DFT results

HfRuPtAl (I-4m2); r²SCAN; (V<sub>xx</sub> − V<sub>yy</sub>)/V<sub>zz</sub> at the Hf site 0.00; (V<sub>xx</sub> − V<sub>yy</sub>)/V<sub>zz</sub> at the Ru site 0.00
Ti-Ta-Zn compound Ti<sub>2</sub>TaZn<sub>2</sub> (I4/mmm); r²SCAN; (V<sub>xx</sub> − V<sub>yy</sub>)/V<sub>zz</sub> at the Zn site 0.01; magnitude of the Zn quadrupole coupling constant 4.17 MHz; highest Zn NQR frequency 1.25 MHz
Y2Au4Al (R-3m); r²SCAN; (V<sub>xx</sub> − V<sub>yy</sub>)/V<sub>zz</sub> at the Y site 0.00; principal EFG component V<sub>zz</sub> at the Al site 3.04 ×10²¹ V/m²; (V<sub>xx</sub> − V<sub>yy</sub>)/V<sub>zz</sub> at the Al site 0.00; magnitude of the Al quadrupole coupling constant 10.8 MHz; highest Al NQR frequency 3.23 MHz
Ge5As2Te8 (P-3m1); r2SCAN+rVV10; (V<sub>xx</sub> − V<sub>yy</sub>)/V<sub>zz</sub> at the As site 0.00
Ta-Pt-Zn compound TaPt<sub>3</sub>Zn<sub>2</sub> (P4/mmm); r²SCAN; (V<sub>xx</sub> − V<sub>yy</sub>)/V<sub>zz</sub> at the Ta site 0.00; principal EFG component V<sub>zz</sub> at the Zn site -1.12 ×10²¹ V/m²; (V<sub>xx</sub> − V<sub>yy</sub>)/V<sub>zz</sub> at the Zn site 0.00
Mo-Ir-Zn compound Mo<sub>2</sub>Ir<sub>3</sub>Zn (P4/mmm); r²SCAN; (V<sub>xx</sub> − V<sub>yy</sub>)/V<sub>zz</sub> at the Mo site 0.00; principal EFG component V<sub>zz</sub> at the Zn site -0.19 ×10²¹ V/m²; (V<sub>xx</sub> − V<sub>yy</sub>)/V<sub>zz</sub> at the Zn site 0.00
K<sub>2</sub>LiVF<sub>6</sub> (potassium lithium vanadium fluoride) (Fm-3m); r2SCAN+U; (V<sub>xx</sub> − V<sub>yy</sub>)/V<sub>zz</sub> at the V site 0.00; magnitude of the V quadrupole coupling constant 10.7 MHz; highest V NQR frequency 2.29 MHz; principal EFG component V<sub>zz</sub> at the F site 6.17 ×10²¹ V/m²; (V<sub>xx</sub> − V<sub>yy</sub>)/V<sub>zz</sub> at the F site 0.33
LaPtAg (Cmcm); r²SCAN; (V<sub>xx</sub> − V<sub>yy</sub>)/V<sub>zz</sub> at the La site 0.23; principal EFG component V<sub>zz</sub> at the Ag site -3.75 ×10²¹ V/m²; (V<sub>xx</sub> − V<sub>yy</sub>)/V<sub>zz</sub> at the Ag site 0.06